Simulation summary

TiPd6Pt in P4/mmm / r2SCAN meta-GGA / field gradient Vzz (Ti): -1.50 ×10²¹ V/m² / field gradient's asymmetry (Ti): 0.00 / quadrupole coupling size (Ti): 8.94 MHz / highest NQR line (Ti): 1.91 MHz